Crystal & Space group & Method & Theoretical band gap [eV] \\
\hline
C$_3$H$_3$CuN$_2$ & P2$_1$/c & DFT-HSE06 & 3.9 \\